ZnAsF5 (C2/c, No. 15), F_i / HSE06 / transition level above valence band (+1/-1): 3.08 eV / transition level below conduction band (+1/-1): 3.46 eV
β-Cs2I4O11, S_O, site 4e at 0.4 0.03 0.61 / DD-RSH-CAM / transition level above valence band (+4/+2): 2.23 eV / transition level below conduction band (+4/+2): 3.64 eV / transition level above valence band (+2/0): 2.36 eV / transition level below conduction band (+2/0): 3.51 eV
silver(I) fluorosulfate (P21, No. 4), v_F, site 2a at 0.24 0.76 0.62 / r2SCAN with HSE06 band edges / transition level above valence band (0/-1): 2.03 eV / transition level below conduction band (0/-1): 2.37 eV
ordered Ga0.25Al0.75N (P-43m, No. 215), Nd_Ga / r2SCAN with HSE06 band edges (remark: 4f levels left out) / transition level above valence band (+1/0): 0.85 eV / transition level below conduction band (+1/0): 3.78 eV
yttrium vanadate (I41/amd, No. 141), Mg_Y / DD-RSH-CAM / transition level above valence band (+1/-1): 2.16 eV / transition level below conduction band (+1/-1): 4.15 eV
cubic indium sesquioxide, Ga_In–Ga_In complex / r²SCAN / transition level above valence band (+1/0): -0.06 eV
ordered Hf0.5Zr0.5O2 (Pc, No. 7), Mg_Hf–Y_Hf complex, an ordered alloy / PBE0 (remark: Mg_Hf–Y_Hf can rearrange into a lower defect) / transition level above valence band (0/-1): 1.28 eV
CaSrSi (Pnma, No. 62), Si_i / HSE06 / transition level above valence band (+2/+1): 0.25 eV / transition level below conduction band (+2/+1): 0.60 eV / transition level above valence band (+1/0): 0.67 eV / transition level below conduction band (+1/0): 0.19 eV
HgZnSe2 (Pna21), F on Se's site, site 4a at 0.07 0.61 0.65 / HSE06 / transition level above valence band (+1/0): 1.07 eV / transition level below conduction band (+1/0): 0.00 eV
Bi2WO6 (Pca21), Cr on W's site / r2SCAN with HSE06 band edges / transition level above valence band (-3/-4): 3.11 eV
stannous oxide (Pmn21, No. 31), F_O / DD-RSH-CAM / transition level above valence band (+1/-1): 2.07 eV / transition level below conduction band (+1/-1): 0.34 eV
LaPS4 (I41/acd), Ca on La's site, site 8a at 0 0.25 0.38 / HSE06 / transition level above valence band (+1/0): 0.47 eV / transition level below conduction band (+1/0): 3.06 eV / transition level above valence band (0/-1): 0.52 eV / transition level below conduction band (0/-1): 3.01 eV
inverse spinel magnesium gallium oxide (Imma, No. 74), Li_Mg / DD-RSH-CAM (remark: further charges may be stable) / transition level above valence band (0/-1): 2.31 eV / transition level below conduction band (0/-1): 3.83 eV
CaP (P-62m), Si on P's site, site 2e at 0 0 0.3 / HSE06 / transition level above valence band (+1/0): 0.13 eV / transition level below conduction band (+1/0): 0.87 eV / transition level above valence band (0/-1): 0.57 eV / transition level below conduction band (0/-1): 0.43 eV
CoP3 (Im-3), O on P's site / r2SCAN with HSE06 band edges / transition level above valence band (0/-1): 0.01 eV / transition level below conduction band (0/-1): 0.18 eV
chalcopyrite magnesium silicon arsenide, O_As / r2SCAN with HSE06 band edges / transition level above valence band (+1/0): 0.38 eV / transition level below conduction band (+1/0): 1.43 eV / transition level above valence band (0/-1): 1.08 eV / transition level below conduction band (0/-1): 0.72 eV